SrOsO3 (Pnma); r2SCAN; sizes of spin moments (with spin-orbit coupling, Os): 0.90 μB; sizes of spin moments (with spin-orbit coupling, O): 0.15 μB; net spin moment (with spin-orbit coupling): 1.83 μB per formula unit
PuCs$_{2}$O$_{3}$ (Cmc2$_{1}$, orthorhombic); r2SCAN; sizes of spin moments (with spin-orbit coupling, Pu): 3.06 μB